{"compound": "Tl2Ta4O11", "space_group": "R32", "system": "no spin", "method": "PBE", "density [g/cm³]": 9.81, "cohesive energy [eV/atom]": 6.63}
{"compound": "AgI", "space_group": "F-43m", "method": "r²SCAN+D4", "density [g/cm³]": 5.58, "energy above competing phases [meV/atom]": 10, "experimental value": "density 5.69 g/cm³ (miersite, cubic, 298 K, X-ray cell volume)"}
{"compound": "WBe4N4", "space_group": "P6_3/mmc", "method": "r2SCAN", "density [g/cm³]": 6.41, "energy above competing phases [meV/atom]": 189, "cohesive energy [eV/atom]": 5.60, "states at Fermi level [per eV per atom]": 0.05}
{"compound": "TaScC2", "space_group": "P6_3/mmc", "method": "r2SCAN", "density [g/cm³]": 8.88, "cohesive energy [eV/atom]": 7.48, "states at Fermi level [per eV per atom]": 0.15}
{"compound": "V2Ta", "space_group": "P6_3/mmc", "method": "r2SCAN", "density [g/cm³]": 10.50, "cohesive energy [eV/atom]": 5.90, "states at Fermi level [per eV per atom]": 0.75}
{"compound": "Os5Ta3B2", "space_group": "P4/mbm", "method": "PBE", "density [g/cm³]": 18.32, "energy above competing phases [meV/atom]": -30, "cohesive energy [eV/atom]": 8.31, "states at Fermi level [per eV per atom]": 0.20}
{"compound": "PbTh2", "space_group": "I4/mcm", "method": "r2SCAN", "density [g/cm³]": 11.54, "energy above competing phases [meV/atom]": 16, "cohesive energy [eV/atom]": 5.26, "states at Fermi level [per eV per atom]": 0.72}
{"compound": "GaInS3", "space_group": "Cmc2_1", "method": "r²SCAN+rVV10", "density [g/cm³]": 4.18, "energy above competing phases [meV/atom]": -9, "cohesive energy [eV/atom]": 3.78}
{"compound": "Ga2CaP2", "space_group": "P6_3/mmc", "method": "r2SCAN", "density [g/cm³]": 3.83, "energy above competing phases [meV/atom]": -34, "cohesive energy [eV/atom]": 3.72, "experimental value": "density 3.853 g/cm³ (hexagonal, single crystal, 200 K, X-ray density)"}
{"compound": "potassium plumbite", "space_group": "P-1", "method": "r2SCAN", "density [g/cm³]": 4.68, "energy above competing phases [meV/atom]": -9, "cohesive energy [eV/atom]": 3.44}
{"compound": "Nb4Ti8Mg6N17", "space_group": "I4_1/a", "system": "spin-unpolarized", "method": "r2SCAN", "density [g/cm³]": 5.30, "cohesive energy [eV/atom]": 5.92, "states at Fermi level [per eV per atom]": 0.347}
{"compound": "Re3S2Br5", "space_group": "I4", "system": "spin-unpolarized", "method": "PBE", "density [g/cm³]": 4.60, "cohesive energy [eV/atom]": 4.17}